Computed values

| compound | space group | system | theory | electronic specific heat coefficient [mJ/(mol K²)] |
|---|---|---|---|---|
| Ru2Co5 | R-3m | - | PBEsol+DMFT | 87.85 |
| tetragonal Cd1 Fe1 Hf2 | No. 123 | - | PBEsol+DMFT | 13.616 |
| trigonal Co1 Pt1 | No. 164 | (0001) plane strained biaxially by +0.5% | PBEsol+DMFT | 46.38 |
| orthorhombic Sn1 Ta1 V1 | No. 74 | - | PBEsol+DMFT | 7.155 |